Simulation summary

CrK3Pu3S8 (R-3m) by r2SCAN+rVV10 → magnitude of CQ(Cr) 1.80 MHz, highest NQR transition frequency for Cr 0.901 MHz
GaSb2Zr6 (P-62m) by r2SCAN → magnitude of CQ(Sb) 43.6 MHz, highest NQR transition frequency for Sb 13.1 MHz
GaTaO4 (gallium orthotantalate) (Pna21) by r2SCAN → magnitude of CQ(Ta) 1600 MHz, highest NQR transition frequency for Ta 331 MHz
Na2Mn3Br8 (R-3m) by r2SCAN+U+rVV10 → magnitude of CQ(Mn) 5.47 MHz, highest NQR transition frequency for Mn 1.62 MHz
AlCu2GaTe4 (I-4) by r2SCAN+rVV10 → magnitude of CQ(Al) 0.067 MHz, highest NQR transition frequency for Al 0.020 MHz, EFG tensor eigenvalue Vzz for Te -22.8 ×10²¹ V/m², ηQ(Te) 0.92
As2CoNiZr4 (Pm) by r2SCAN → magnitude of CQ(Ni) 10.4 MHz, highest NQR transition frequency for Ni 6.00 MHz
In2Ni3Sn (P6/mmm) by r2SCAN → magnitude of CQ(In) 311 MHz, highest NQR transition frequency for In 51.8 MHz, EFG tensor eigenvalue Vzz for Sn 40.7 ×10²¹ V/m², ηQ(Sn) 0.00
Ca2LaNSb (P4/mmm) by r2SCAN → magnitude of CQ(La) 158 MHz, highest NQR transition frequency for La 33.9 MHz, EFG tensor eigenvalue Vzz for Sb 6.14 ×10²¹ V/m², ηQ(Sb) 0.00, magnitude of CQ(Sb) 80.6 MHz, highest NQR transition frequency for Sb 24.2 MHz
K2SrNiF6 (Pmmn) by r2SCAN+U → magnitude of CQ(Sr) 37.2 MHz, highest NQR transition frequency for Sr 5.96 MHz, EFG tensor eigenvalue Vzz for Ni -0.071 ×10²¹ V/m², ηQ(Ni) 0.00, magnitude of CQ(Ni) 0.279 MHz, highest NQR transition frequency for Ni 0.140 MHz
AgCaF6Tl (P42nm) by r2SCAN → magnitude of CQ(Ca) 1.90 MHz, highest NQR transition frequency for Ca 0.405 MHz
Hf3NV3 (Fd-3m) by r2SCAN → magnitude of CQ(N) 0.176 MHz, highest NQR transition frequency for N 0.155 MHz
BaCuIrSr (R3m) by r2SCAN+rVV10 → magnitude of CQ(Sr) 8.52 MHz, highest NQR transition frequency for Sr 1.42 MHz, EFG tensor eigenvalue Vzz for Cu 4.08 ×10²¹ V/m², ηQ(Cu) 0.00, magnitude of CQ(Cu) 21.7 MHz, highest NQR transition frequency for Cu 10.9 MHz
C3H6BiI2NS2 (C2/c) by r2SCAN+rVV10 → magnitude of CQ(Bi) 228 MHz, highest NQR transition frequency for Bi 37.6 MHz
AlAsO3 (aluminium arsenite) (R-3) by r2SCAN+rVV10 → magnitude of CQ(As) 210 MHz, highest NQR transition frequency for As 105 MHz, EFG tensor eigenvalue Vzz for O 10.9 ×10²¹ V/m², ηQ(O) 0.54, magnitude of CQ(O) 6.75 MHz, highest NQR transition frequency for O 1.93 MHz
C12H11BrN2O (P-1) by r2SCAN+rVV10 → magnitude of CQ(Br) 532 MHz, highest NQR transition frequency for Br 267 MHz
K3LiO6Th2 (C2/m) by r2SCAN → magnitude of CQ(Th) 3032 MHz, highest NQR transition frequency for Th 908 MHz